DFT results

MACE-MPA-0 (machine-learned potential) predicts that KYAlTaO₆ (P4mm, No. 99) has a volume of the unit cell of 120.5 Å³ and a number of formula units Z of 1. r²SCAN+rVV10 predicts that Cu₂GeSeS₂ (Cc, No. 9) has a volume of the unit cell of 457.7 Å³ and a number of formula units Z of 4. TM gives In2Sc2Ni (Fmmm) a volume of the unit cell (Z = 4) of 395.1 Å³. DFT-PBEsol predicts that HfTaN₂ (P-3m1, No. 164) has a volume of the unit cell (4 atoms) of 44.63 Å³. DFT-PBEsol gives Ga₂PAs (C2/m, No. 12) a volume of the unit cell of 345.2 Å³ and a number of formula units Z of 4. DFT-PBEsol predicts that MgHg₂ZnTe₄ (Pmm2, No. 25) has a volume of the unit cell of 260.7 Å³ and a number of atoms in the cell of 8. r²SCAN+U predicts that VSiO₄ (Cmcm, No. 63) has a volume of the unit cell (Z = 4) of 255.8 Å³. DFT-r2SCAN gives SrPt2 (Fd-3m) a volume of the unit cell (24 atoms) of 478.3 Å³.